Computed values

FeCs3S5 (C2/c, monoclinic) by r2SCAN+rVV10 → magnetic moment 0.00 μ_B/atom
KCu2As4 (Fddd) by r²SCAN → formation enthalpy -0.22 eV per atom
CoYN2 (I-42d, tetragonal) by r²SCAN → ρ 6.15 g cm⁻³, energy of cohesion 5.26 eV per atom, DOS at the Fermi level 0.177 per eV per atom
Mn3Zn2CuO8 (C2/m, monoclinic) by r²SCAN → ρ 5.54 g cm⁻³, energy of cohesion 4.55 eV per atom